tetragonal TiV2N (001) surface (P4/nmm) by r2SCAN -> adsorption energy of whole H2O in r2SCAN -0.60 eV